Compound & Symmetry & Functional & Result \\
\hline
NiScGa$_2$S$_5$ & R3m & r2SCAN+rVV10 & modulus of rigidity (G) 24 GPa; elastic modulus 61 GPa \\
HfTi$_4$Rh & C2/m & r2SCAN & modulus of rigidity (G) 63.8 GPa; elastic modulus 165 GPa; Poisson ratio 0.29; crystal density 7.64 g/cm³; K 133 GPa; Ranganathan–Ostoja-Starzewski anisotropy index 0.14 \\
Zr2TiNi & P4mm & r2SCAN & modulus of rigidity (G) 38.6 GPa; elastic modulus 104 GPa; Poisson ratio 0.35; crystal density 6.64 g/cm³; K 117 GPa; Ranganathan–Ostoja-Starzewski anisotropy index 0.60 \\
Y$_4$Sc$_3$S$_8$ & C2/m & r2SCAN & modulus of rigidity (G) 56.2 GPa; elastic modulus 138 GPa; Poisson ratio 0.23; crystal density 3.97 g/cm³; K 85.6 GPa; Ranganathan–Ostoja-Starzewski anisotropy index 0.72 \\
Na5Sr6Mg7 & P-3m1 & r2SCAN & modulus of rigidity (G) 9 GPa; elastic modulus 23 GPa \\
Ba$_2$NiPt & R3m & r2SCAN+rVV10 & modulus of rigidity (G) 6.9 GPa; elastic modulus 19.0 GPa; Poisson ratio 0.37; crystal density 6.39 g/cm³; K 21.2 GPa; Ranganathan–Ostoja-Starzewski anisotropy index 28 \\
NiPd$_4$Pt & C2/m & r2SCAN & modulus of rigidity (G) 64.7 GPa; elastic modulus 175 GPa; Poisson ratio 0.35; crystal density 13 g/cm³; K 193 GPa; Ranganathan–Ostoja-Starzewski anisotropy index 0.78 \\
BaTeSe$_3$ & P2$_1$/c & r2SCAN+rVV10 & modulus of rigidity (G) 14.9 GPa; elastic modulus 38.4 GPa; Poisson ratio 0.29; crystal density 5.53 g/cm³; K 30.6 GPa; Ranganathan–Ostoja-Starzewski anisotropy index 0.92 \\
NiCoP4O12 & C2/c & r2SCAN+U & modulus of rigidity (G) 41.7 GPa; elastic modulus 105 GPa; Poisson ratio 0.26; crystal density 3.41 g/cm³; K 69.8 GPa; Ranganathan–Ostoja-Starzewski anisotropy index 0.63 \\
Ca4GeN4 & P21/c & r2SCAN & modulus of rigidity (G) 53.4 GPa; elastic modulus 134 GPa; Poisson ratio 0.25; crystal density 3.47 g/cm³; K 90.1 GPa; Ranganathan–Ostoja-Starzewski anisotropy index 0.47 \\
Ti$_3$Re$_2$Au & P4/mmm & r2SCAN & modulus of rigidity (G) 78 GPa; elastic modulus 208 GPa \\
La$_5$Ir$_4$Sn$_{10}$ & P4/mbm & r2SCAN & modulus of rigidity (G) 41.3 GPa; elastic modulus 108 GPa; Poisson ratio 0.31; crystal density 9.26 g/cm³; K 93.8 GPa; Ranganathan–Ostoja-Starzewski anisotropy index 0.14 \\